Calculated properties

WC predicts that Zr4CoNi (I422, tetragonal) (remark: doubtful: it includes the strain energy of another functional's geometry) has a Zr2Co–Zr2Ni mixing energy (I4/mcm endmembers as reference) of 0.425 meV atom⁻¹.